{"formula": "YRu₂B₂", "sg": "Fddd, orthorhombic", "xc": "r²SCAN", "hull distance [meV per atom]": 0.0, "cohesive energy per atom [eV atom⁻¹]": 6.44, "Fermi-level density of states [per eV per atom]": 0.26, "bare electronic specific heat coefficient γ [mJ/(mol K²)]": 3.10, "density [g/cm³]": 7.28}
{"formula": "LaY₂Co₄Ga₂", "sg": "C2/m, monoclinic", "xc": "r²SCAN", "hull distance [meV per atom]": 88, "cohesive energy per atom [eV atom⁻¹]": 4.38, "Fermi-level density of states [per eV per atom]": 0.59, "bare electronic specific heat coefficient γ [mJ/(mol K²)]": 12.60, "density [g/cm³]": 6.78}
{"formula": "TaNb₆Sn", "sg": "Pm-3, cubic", "xc": "r²SCAN", "hull distance [meV per atom]": 0.0, "cohesive energy per atom [eV atom⁻¹]": 6.38, "Fermi-level density of states [per eV per atom]": 0.83, "bare electronic specific heat coefficient γ [mJ/(mol K²)]": 15.60, "density [g/cm³]": 9.62, "ΔEf with SOC [eV atom⁻¹]": -0.152}
{"formula": "Ni5Pt6As", "sg": "Immm", "xc": "r²SCAN", "hull distance [meV per atom]": 77, "cohesive energy per atom [eV atom⁻¹]": 5.13, "Fermi-level density of states [per eV per atom]": 0.86, "bare electronic specific heat coefficient γ [mJ/(mol K²)]": 24.2, "density [g/cm³]": 15.77, "ΔEf with SOC [eV atom⁻¹]": -0.096}
{"formula": "KNbPdTe₃", "sg": "P2₁/m, monoclinic", "xc": "r2SCAN+rVV10", "hull distance [meV per atom]": 0.0, "cohesive energy per atom [eV atom⁻¹]": 4.00, "Fermi-level density of states [per eV per atom]": 0.10, "bare electronic specific heat coefficient γ [mJ/(mol K²)]": 1.38, "density [g/cm³]": 6.20, "ΔEf with SOC [eV atom⁻¹]": -0.718}
{"formula": "NiIrCuGa", "sg": "F-43m, cubic", "xc": "r²SCAN", "hull distance [meV per atom]": 26, "cohesive energy per atom [eV atom⁻¹]": 4.85, "Fermi-level density of states [per eV per atom]": 0.42, "bare electronic specific heat coefficient γ [mJ/(mol K²)]": 3.92, "density [g/cm³]": 12.79, "ΔEf with SOC [eV atom⁻¹]": -0.219}
{"formula": "FePd₄In", "sg": "C2/m, monoclinic", "xc": "r²SCAN", "hull distance [meV per atom]": 75, "cohesive energy per atom [eV atom⁻¹]": 4.21, "Fermi-level density of states [per eV per atom]": 0.53, "bare electronic specific heat coefficient γ [mJ/(mol K²)]": 7.56, "density [g/cm³]": 10.76}
{"formula": "MgHfZn₄", "sg": "P6/mmm, hexagonal", "xc": "r²SCAN", "hull distance [meV per atom]": 0.0, "cohesive energy per atom [eV atom⁻¹]": 2.57, "Fermi-level density of states [per eV per atom]": 0.27, "bare electronic specific heat coefficient γ [mJ/(mol K²)]": 3.78, "density [g/cm³]": 7.77, "ΔEf with SOC [eV atom⁻¹]": -0.237}
{"formula": "ZrTiRh₂", "sg": "Cmcm, orthorhombic", "xc": "r²SCAN", "hull distance [meV per atom]": 0.0, "cohesive energy per atom [eV atom⁻¹]": 6.19, "Fermi-level density of states [per eV per atom]": 0.49, "bare electronic specific heat coefficient γ [mJ/(mol K²)]": 4.64, "density [g/cm³]": 8.69}
{"formula": "BaZnSn", "sg": "P4/nmm, tetragonal", "xc": "r²SCAN", "hull distance [meV per atom]": 39, "cohesive energy per atom [eV atom⁻¹]": 2.85, "Fermi-level density of states [per eV per atom]": 0.16, "bare electronic specific heat coefficient γ [mJ/(mol K²)]": 1.17, "density [g/cm³]": 5.82, "ΔEf with SOC [eV atom⁻¹]": -0.600}
{"formula": "Y6Bi3SbAs2", "sg": "C2/m", "xc": "r2SCAN+rVV10", "hull distance [meV per atom]": 29, "cohesive energy per atom [eV atom⁻¹]": 4.94, "Fermi-level density of states [per eV per atom]": 0.13, "bare electronic specific heat coefficient γ [mJ/(mol K²)]": 3.6, "density [g/cm³]": 6.95, "ΔEf with SOC [eV atom⁻¹]": -1.380}
{"formula": "Ta₅Ga₂Ge", "sg": "I4/mcm, tetragonal", "xc": "r²SCAN", "hull distance [meV per atom]": 43, "cohesive energy per atom [eV atom⁻¹]": 6.51, "Fermi-level density of states [per eV per atom]": 0.56, "bare electronic specific heat coefficient γ [mJ/(mol K²)]": 10.64, "density [g/cm³]": 14, "ΔEf with SOC [eV atom⁻¹]": -0.352}
{"formula": "LaPtGe₂", "sg": "Cmcm, orthorhombic", "xc": "r²SCAN", "hull distance [meV per atom]": 0.0, "cohesive energy per atom [eV atom⁻¹]": 5.35, "Fermi-level density of states [per eV per atom]": 0.33, "bare electronic specific heat coefficient γ [mJ/(mol K²)]": 3.16, "density [g/cm³]": 9.39, "ΔEf with SOC [eV atom⁻¹]": -1.005}
{"formula": "HfZr2", "sg": "Cmcm", "xc": "r²SCAN", "hull distance [meV per atom]": 38, "cohesive energy per atom [eV atom⁻¹]": 5.91, "Fermi-level density of states [per eV per atom]": 0.69, "bare electronic specific heat coefficient γ [mJ/(mol K²)]": 4.86, "density [g/cm³]": 8.64, "ΔEf with SOC [eV atom⁻¹]": 0.006}
{"formula": "SrCa₁₁", "sg": "P6/mmm, hexagonal", "xc": "r²SCAN", "hull distance [meV per atom]": 31, "cohesive energy per atom [eV atom⁻¹]": 2.03, "Fermi-level density of states [per eV per atom]": 0.92, "bare electronic specific heat coefficient γ [mJ/(mol K²)]": 25.9, "density [g/cm³]": 1.64}
{"formula": "NaRhTeO₆", "sg": "P-31c, trigonal", "xc": "r²SCAN", "hull distance [meV per atom]": 80, "cohesive energy per atom [eV atom⁻¹]": 3.95, "Fermi-level density of states [per eV per atom]": 0.18, "bare electronic specific heat coefficient γ [mJ/(mol K²)]": 3.78, "density [g/cm³]": 4.95, "ΔEf with SOC [eV atom⁻¹]": -1.078}
{"formula": "Mn5In3O12", "sg": "P1", "xc": "r2SCAN+U", "hull distance [meV per atom]": 58, "Fermi-level density of states [per eV per atom]": 0.13, "bare electronic specific heat coefficient γ [mJ/(mol K²)]": 6.4, "density [g/cm³]": 6.34}
{"formula": "Y₅Ir₂Ag₂", "sg": "Cmce, orthorhombic", "xc": "r²SCAN", "hull distance [meV per atom]": 49, "cohesive energy per atom [eV atom⁻¹]": 5.09, "Fermi-level density of states [per eV per atom]": 0.84, "bare electronic specific heat coefficient γ [mJ/(mol K²)]": 17.82, "density [g/cm³]": 7.93, "ΔEf with SOC [eV atom⁻¹]": -0.569}
{"formula": "ScCu₃Al₂", "sg": "P6₃/mmc, hexagonal", "xc": "r²SCAN", "hull distance [meV per atom]": 36, "cohesive energy per atom [eV atom⁻¹]": 4.18, "Fermi-level density of states [per eV per atom]": 0.26, "bare electronic specific heat coefficient γ [mJ/(mol K²)]": 3.72, "density [g/cm³]": 5.53}
{"formula": "Y2Mg3Ag4", "sg": "P-3m1", "xc": "r²SCAN", "hull distance [meV per atom]": 36, "cohesive energy per atom [eV atom⁻¹]": 3.00, "Fermi-level density of states [per eV per atom]": 0.61, "bare electronic specific heat coefficient γ [mJ/(mol K²)]": 12.96, "density [g/cm³]": 5.89}
{"formula": "UPdGa", "sg": "P-62m", "xc": "r²SCAN", "hull distance [meV per atom]": 28, "cohesive energy per atom [eV atom⁻¹]": 4.68, "Fermi-level density of states [per eV per atom]": 0.99, "bare electronic specific heat coefficient γ [mJ/(mol K²)]": 6.96, "density [g/cm³]": 11.51, "ΔEf with SOC [eV atom⁻¹]": -0.552}
{"formula": "LaRhIr₂B", "sg": "P4/mmm, tetragonal", "xc": "r²SCAN", "hull distance [meV per atom]": 101, "cohesive energy per atom [eV atom⁻¹]": 6.57, "Fermi-level density of states [per eV per atom]": 0.68, "bare electronic specific heat coefficient γ [mJ/(mol K²)]": 8.05, "density [g/cm³]": 13.49, "ΔEf with SOC [eV atom⁻¹]": -0.586}
{"formula": "Y₅Pd₄Au", "sg": "P4/mmm, tetragonal", "xc": "r²SCAN", "hull distance [meV per atom]": 39, "cohesive energy per atom [eV atom⁻¹]": 4.93, "Fermi-level density of states [per eV per atom]": 0.58, "bare electronic specific heat coefficient γ [mJ/(mol K²)]": 13.7, "density [g/cm³]": 8.15, "ΔEf with SOC [eV atom⁻¹]": -0.895}
{"formula": "TiWN₂", "sg": "P4/mmm, tetragonal", "xc": "r²SCAN", "hull distance [meV per atom]": 317, "cohesive energy per atom [eV atom⁻¹]": 6.45, "Fermi-level density of states [per eV per atom]": 0.50, "bare electronic specific heat coefficient γ [mJ/(mol K²)]": 4.72, "density [g/cm³]": 11.01, "ΔEf with SOC [eV atom⁻¹]": -0.881}